Computed values

LiFe3O5 (P21)
functional: r2SCAN
D_calc: 3.64 g/cm3
cohesive energy Ec: 5.03 eV/atom